Simulation summary

Compound & Space group & Method & Result \\
\hline
ScWO$_{4}$ & Cmmm, orthorhombic & r²SCAN+U & conventional cell volume (12 atoms) 140.4 Å³ \\
Mg$_{7}$Ga$_{8}$SiSe$_{12}$S$_{8}$ & P3m1, trigonal & HSE06+D3 & unit cell volume 762.8 Å³; number of atoms in the cell 36 \\
Co$_{4}$Pt$_{5}$Zn & P4/mmm, tetragonal & DFT (r2SCAN) & unit cell volume (10 atoms) 135.4 Å³ \\
Hf$_{4}$Ti$_{2}$C$_{3}$Sb$_{3}$ & C2/c, monoclinic & DFT (r2SCAN) & volume of the unit cell (48 atoms) 795.4 Å³ \\